Simulation summary

| formula | symmetry | case | functional | result |
|---|---|---|---|---|
| Al4Fe5Si | P4/mmm, No. 123 | (105) surface plane, top layer Al4Fe5Si, then Al4Fe5Si | DFT (r2SCAN) | moment within spheres of topmost atoms (Fe) 2.58 μB |
| BaCo2P2O8 | R-3, No. 148 | (0001) surface plane, top layer half a layer of Ba, then O | r2SCAN+U | moment within spheres of topmost atoms (Co) 2.62 μB |